DFT results

r²SCAN run on orthorhombic HfAlSi [Cmcm, #63] finished: magnetic moment = 0.00 μB per formula unit
PBEsol run on tetragonal Mg3Sc4Ir [P4/mmm, #123] (remark: doubtful) finished: total spin moment = 0.11 μB/formula unit
HSEsol run on NaPrRuH6 [F-43m] (remark: another spin order may be lower) finished: magnetic moment = 2.00 μB per formula unit
r²SCAN run on Nd2NiSi3 [P-6m2] (remark: another spin order may be lower) finished: total spin moment per formula unit = 6.73 μB
r²SCAN run on half-Heusler LiAlSi finished: magnetic moment per formula unit = 0.00 μB
vdW-DF-cx run on monoclinic WMoTe4 [Cm, #8] finished: total spin moment = 0.00 μB/formula unit
PBE run on monoclinic pertechnetyl fluoride [P21/c, #14] finished: magnetic moment = 0.00 μB per formula unit
r2SCAN+rVV10 run on tetragonal Na2Mg7Sn2As8 [P-4m2, #115] finished: net moment = 0.00 μB/formula unit
r²SCAN run on tetragonal MoCrNi6 [P4/mmm, #123] finished: total magnetic moment = 0.00 μB per formula unit
HSE06 run on Ru2CoNi3 [P3m1] (remark: doubtful: the cells may be in different spin or electronic states, so their differences needn't come from the stated change; another spin order may be lower) finished: net magnetic moment per formula unit = 4.88 μB
PBEsol run on trigonal CsNiIrCl6 [P312, #149] (remark: another spin order may be lower) finished: net moment per formula unit = 2.00 μB
PBEsol run on cubic HfFe2 [Fd-3m, #227] finished: net moment = 3.00 μB/formula unit
r²SCAN run on orthorhombic Zr2Zn2Sn [Immm, #71] finished: net moment = 0.00 μB per formula unit
r²SCAN run on tetragonal MnFe2Pt2Pd5 [P4mm, #99] (remark: another spin order may be lower) finished: net moment = 12.36 μB/formula unit
r²SCAN run on monoclinic Sc3FeAg [P21/m, #11] finished: net magnetic moment per formula unit = 0.37 μB
vdW-DF-cx run on trigonal LiGeN [P3m1, #156] finished: magnetic moment = 0.00 μB per formula unit
BEEF-vdW run on trigonal RuAgF6 [P-31c, #163] (remark: other calculations of this phase find no net moment) finished: magnetic moment per formula unit = 3.00 μB
r2SCAN+rVV10 run on triclinic BiAs2PO6 [P-1, #2] finished: magnetic moment = 0.00 μB per formula unit
PBE+U run on Ba2NiNbO6 [R-3m] (remark: the magnetic order is undecided) finished: total spin moment per formula unit = 0.00 μB
r2SCAN+rVV10 run on Ca3GeCl3 [Pm-3m] (remark: the magnetic order is undecided) finished: magnetic moment per formula unit = 0.35 μB
LDA run on PtFeNiAl [F-43m] (remark: another spin order may be lower) finished: magnetic moment = 3.19 μB per formula unit
vdW-DF-cx run on InSbTe3 [R3m] finished: magnetic moment = 0.00 μB per formula unit
r²SCAN run on Zr7Co4ZnAs8 [P3m1] finished: total spin moment = 0.00 μB/formula unit
HSE03 run on monoclinic Pd3Ni7 [C2/m, #12] finished: total spin moment = 7.06 μB/formula unit
r²SCAN run on rhombohedral Sc2Mo3Ni [R-3m, #166] finished: net moment = 0.00 μB/formula unit
r²SCAN run on ThMn2Ni3 [Cmmm] finished: magnetic moment per formula unit = 0.00 μB
r²SCAN run on cubic LaYb [Pm-3m, #221] finished: magnetic moment = 0.00 μB/formula unit
PBE+U run on orthorhombic EuRhIn [Pnma, #62] finished: total spin moment per formula unit = 7.06 μB
r2SCAN+U run on monoclinic NaMnBO3 [C2/c, #15] finished: net moment = 0.00 μB/formula unit
r²SCAN run on orthorhombic TiRu2O6 [Cmmm, #65] finished: net moment = 0.03 μB/formula unit
r2SCAN+rVV10 run on LiCdI3 [R3m] finished: total magnetic moment per formula unit = 0.00 μB
r2SCAN+rVV10 run on tetragonal CuSi2BS6 [I-42d, #122] finished: net magnetic moment = 0.00 μB/formula unit